Computed values

- orthorhombic TiNb2WP4 (Pmm2, No. 25): optB86b-vdW unit cell volume (8 atoms) 122.4 Å³, volume per atom 15.30 Å³
- BiSeO2 (Cm): r2SCAN+rVV10 unit cell volume 273.8 Å³, number of formula units Z 4
- AuSbS2 (C2/m): GGA-PBE unit cell volume 176.0 Å³, number of atoms in the cell 8, volume per atom 22.00 Å³
- rhombohedral NiAgSn6 (R-3, No. 148): r²SCAN unit cell volume (hexagonal axes) 582.2 Å³, number of formula units Z 3
- monoclinic FrRbSnO3 (C2/c, No. 15): r²SCAN unit cell volume (Z = 4) 510.5 Å³, volume per atom 21.27 Å³
- Ba2YFe3O8 (P4/mmm): r2SCAN+U unit cell volume (14 atoms) 182.3 Å³
- hexagonal Ca2GaSiAs (P63/mmc, No. 194): HSE06 unit cell volume 246.6 Å³, number of formula units Z 2
- trigonal Mg3SSeTe (P3m1, No. 156): r²SCAN unit cell volume 326.7 Å³, number of atoms in the cell 12